Hg4ZnS4Se (space group R3m)
functional: DFT (r2SCAN)
volume of the conventional unit cell (hexagonal axes, 30 atoms): 760.2 Å³

Fe2CoNi (space group P4/mmm)
functional: MEAM (force field)
volume of the conventional unit cell (Z = 1): 46.23 Å³